Within PBEsol, ScAgHg2 (space group Fm-3m, No. 225) is found to have an energy of formation of -0.37 eV/atom.